Al$_2$SiTe (I$\bar{4}$2d, no. 122) was studied in HSEsol, where its cell volume V (Z = 4) equals 414.1 Å³ and its volume per atom equals 25.88 Å³. Within r²SCAN+rVV10, MgHg$_2$Te$_3$ (P3m1, no. 156) is found to have a cell volume V of 205.6 Å³ and a number of formula units Z of 1. Hf$_4$Pd$_3$Se (Amm2, no. 38) was studied in r2SCAN, where its cell volume V (16 atoms) equals 295.7 Å³. Sr2CoO2ClI (I4mm) was studied in r2SCAN, where its cell volume V (Z = 2) equals 291.2 Å³ and its volume per atom equals 20.80 Å³. CaLa$_2$S$_3$F$_2$ (I4/mmm, no. 139) was studied in r2SCAN, where its cell volume V equals 328.3 Å³ and its number of formula units Z equals 2. Within SevenNet-l3i5 (machine-learned potential), ZrAgF$_6$ (Fm$\bar{3}$m, no. 225) is found to have a cell volume V of 620.5 Å³ and a number of formula units Z of 4. Zr$_4$NbC$_5$ (C2/m, no. 12) was studied in r2SCAN, where its cell volume V (20 atoms) equals 253.0 Å³. monoclinic zirconia (P2$_1$/c, no. 14) was studied in WC, where its cell volume V (Z = 4) equals 140.4 Å³.